r2SCAN with HSE06 band edges run on orthorhombic dithorium oxide phosphate [Cmce], missing O atom, Wyckoff position 4a (0, 0, 0) finished: zero-phonon line for hole capture in charge state +1 = 3.54 eV, Franck–Condon shift for hole capture at charge +1 = 0.99 eV, mean energy of the phonons coupled to hole capture by a centre of charge +1 = 68 meV, classical NMP hole-capture barrier (initial charge state +1) = 1.65 eV, PL peak position for radiative hole capture by the +1 charge state = 2.55 eV, photoluminescence linewidth at 300 K for recombination of a valence-band hole with the defect in charge state +1 = 0.66 eV
r2SCAN with HSE06 band edges run on Sr2InNbO6 [P21/c], La on Sr's site (remark: further charges may be stable) finished: zero-phonon line for hole capture in charge state 0 = 4.39 eV, Franck–Condon shift for hole capture at charge 0 = 0.88 eV, mean energy of the phonons coupled to hole capture by a centre of charge 0 = 76 meV, lower bound on the Huang–Rhys factor S for hole capture in charge state 0 = 11.5, classical NMP hole-capture barrier (initial charge state 0) = 3.53 eV, PL peak position for radiative hole capture by the 0 charge state = 3.51 eV
r2SCAN with HSE06 band edges run on stillwellite-type barium borophosphate, missing Ba atom finished: ZPL (e⁻ capture at q = -1) = 5.46 eV, structural relaxation energy after a defect of charge -1 captures an electron = 1.40 eV, mean phonon energy ħω for electron capture at q = -1 = 82 meV, lower bound on the Huang–Rhys factor S for electron capture in charge state -1 = 17.0, classical nonradiative multiphonon (NMP) barrier for electron capture in charge state -1 = 2.94 eV, peak emission energy E_em for electron capture at charge -1 (if radiative) = 4.06 eV
r2SCAN with HSE06 band edges run on orthorhombic Ga3Al2P3S3 [Pmm2], missing Ga atom, Wyckoff position 1a (0, 0, 0) finished: zero-phonon line for hole capture in charge state 0 = 1.39 eV, Franck–Condon shift for hole capture at charge 0 = 0.40 eV, mean energy of the phonons coupled to hole capture by a centre of charge 0 = 25 meV, lower bound on the Huang–Rhys factor S for hole capture in charge state 0 = 15.6, classical NMP hole-capture barrier (initial charge state 0) = 0.62 eV, PL peak position for radiative hole capture by the 0 charge state = 0.99 eV
r2SCAN with HSE06 band edges run on hexagonal LiMg2RuH7 [P6_3/mmc], Ru-on-Mg antisite defect (remark: further charges may be stable) finished: ZPL (e⁻ capture at q = +1) = 2.57 eV, structural relaxation energy after a defect of charge +1 captures an electron = 0.86 eV, mean phonon energy ħω for electron capture at q = +1 = 69 meV, lower bound on the Huang–Rhys factor S for electron capture in charge state +1 = 12.4, classical nonradiative multiphonon (NMP) barrier for electron capture in charge state +1 = 0.85 eV, peak emission energy E_em for electron capture at charge +1 (if radiative) = 1.71 eV
r2SCAN with HSE06 band edges run on monoclinic bismuth titanate, Pb at the Bi position, Wyckoff position 2a (0.45, 0.25, 0.74) finished: ZPL (e⁻ capture at q = 0) = 2.98 eV, structural relaxation energy after a defect of charge 0 captures an electron = 0.86 eV, mean phonon energy ħω for electron capture at q = 0 = 57 meV, lower bound on the Huang–Rhys factor S for electron capture in charge state 0 = 15.0, classical nonradiative multiphonon (NMP) barrier for electron capture in charge state 0 = 1.30 eV, peak emission energy E_em for electron capture at charge 0 (if radiative) = 2.12 eV
r2SCAN with HSE06 band edges run on orthorhombic Mg2SiSe4 [Pnma], N at the Se position, Wyckoff position 4c at (0.07, 0.25, 0.74) (remark: further charges may be stable) finished: ZPL (e⁻ capture at q = 0) = 2.47 eV, structural relaxation energy after a defect of charge 0 captures an electron = 0.58 eV, mean phonon energy ħω for electron capture at q = 0 = 31 meV, lower bound on the Huang–Rhys factor S for electron capture in charge state 0 = 18.9, classical nonradiative multiphonon (NMP) barrier for electron capture in charge state 0 = 1.54 eV, peak emission energy E_em for electron capture at charge 0 (if radiative) = 1.89 eV
r2SCAN with HSE06 band edges run on brownmillerite Sr2In2O5 [Ima2], N on O's site, site 4b at 0.25 0.62 0.39 finished: ZPL (e⁻ capture at q = 0) = 1.40 eV, structural relaxation energy after a defect of charge 0 captures an electron = 0.85 eV, mean phonon energy ħω for electron capture at q = 0 = 45 meV, lower bound on the Huang–Rhys factor S for electron capture in charge state 0 = 18.9, classical nonradiative multiphonon (NMP) barrier for electron capture in charge state 0 = 0.09 eV
r2SCAN with HSE06 band edges run on orthorhombic BaAuSF [Cmme], H interstitial defect finished: zero-phonon line for hole capture in charge state 0 = 1.36 eV, Franck–Condon shift for hole capture at charge 0 = 0.37 eV, mean energy of the phonons coupled to hole capture by a centre of charge 0 = 31 meV, lower bound on the Huang–Rhys factor S for hole capture in charge state 0 = 11.7, classical NMP hole-capture barrier (initial charge state 0) = 0.67 eV, PL peak position for radiative hole capture by the 0 charge state = 0.99 eV
r2SCAN with HSE06 band edges run on tetragonal MgHgSi2P4 [I-4], Si-on-Mg antisite defect finished: zero-phonon line for hole capture in charge state +1 = 1.33 eV, Franck–Condon shift for hole capture at charge +1 = 0.35 eV, mean energy of the phonons coupled to hole capture by a centre of charge +1 = 36 meV, lower bound on the Huang–Rhys factor S for hole capture in charge state +1 = 9.7, classical NMP hole-capture barrier (initial charge state +1) = 0.70 eV, PL peak position for radiative hole capture by the +1 charge state = 0.99 eV
r2SCAN+rVV10 with HSE06 band edges run on Cd8Te7Se [F-43m], interstitial Te finished: ZPL (e⁻ capture at q = +1) = 1.11 eV, structural relaxation energy after a defect of charge +1 captures an electron = 0.22 eV, mean phonon energy ħω for electron capture at q = +1 = 14 meV, classical nonradiative multiphonon (NMP) barrier for electron capture in charge state +1 = 0.91 eV, peak emission energy E_em for electron capture at charge +1 (if radiative) = 0.89 eV, emission FWHM at 300 K for electron capture in charge state +1 = 0.25 eV
r2SCAN with HSE06 band edges run on rhombohedral CaSc2TiO6 [R3], N at the O position, 9b site (0.02, 0.33, 0.12) finished: ZPL (e⁻ capture at q = 0) = 3.25 eV, structural relaxation energy after a defect of charge 0 captures an electron = 1.19 eV, mean phonon energy ħω for electron capture at q = 0 = 60 meV, lower bound on the Huang–Rhys factor S for electron capture in charge state 0 = 19.9, peak emission energy E_em for electron capture at charge 0 (if radiative) = 2.06 eV